Calculated properties

Crystal & Space group & Theory & Result \\
\hline
tetragonal Na5CoSO2 & P4/mmm, no. 123 & DFT (PBE) & volume of the conventional unit cell (Z = 1) 172.1 Å³ \\
hexagonal In2AgCu & P-6m2, no. 187 & DFT (PBEsol) & volume of the unit cell (4 atoms) 74.61 Å³ \\
orthorhombic PdPt3Ge2 & Pmc2_1, no. 26 & hybrid DFT (HSE06) & unit cell volume (Z = 2) 184.4 Å³ \\
rhombohedral Sm2Co5Ga2 & R-3m, no. 166 & DFT (PBE) & volume of the unit cell (hexagonal axes) 830.5 Å³; number of formula units Z 6 \\
orthorhombic Cs4Cu3AgO4 & Fmm2, no. 42 & DFT (LDA) & cell volume V 1121 Å³; number of atoms in the cell 48; volume per atom 23.35 Å³ \\
Sc2Fe4Al3B3 & Cmcm & DFT (PBE) & unit cell volume (48 atoms) 593.8 Å³ \\
orthorhombic Co4Ni2Pd3 & Immm, no. 71 & DFT (PBEsol) & unit cell volume (18 atoms) 215.3 Å³; volume per atom 11.96 Å³ \\
K3BiAs6Se12 & P-3 & DFT (r2SCAN) & unit cell volume (22 atoms) 662.2 Å³ \\
orthorhombic ScSI & Pmmn, no. 59 & DFT (r2SCAN) & unit cell volume 186.8 Å³; number of formula units Z 2 \\
trigonal AlGa5N6 & P3m1, no. 156 & DFT (PBE) & cell volume V (Z = 1) 138.9 Å³ \\
Mo4Al3SiGe4 & Imm2 & DFT (r2SCAN) & unit cell volume 354.9 Å³; number of atoms in the cell 24 \\
hexagonal CaGa2 & P6_3/mmc, no. 194 & PET-MAD-S 1.6 (machine-learned potential) & cell volume 127.2 Å³; number of formula units Z 2; volume per atom 21.20 Å³ \\
MgO & - & DFT (PBEsol) & unit cell volume (Z = 4) 74.88 Å³ \\
hexagonal NbTe & P-6m2, no. 187 & r²SCAN+rVV10 & unit cell volume (2 atoms) 42.90 Å³; volume per atom 21.45 Å³ \\
monoclinic Ta2NiAs & P2_1/m, no. 11 & DFT (r2SCAN) & cell volume (Z = 2) 121.6 Å³ \\
tetragonal La2MgSi2 & P4/mbm, no. 127 & r²SCAN+rVV10 & unit cell volume 252.8 Å³; number of atoms in the cell 10; volume per atom 25.28 Å³ \\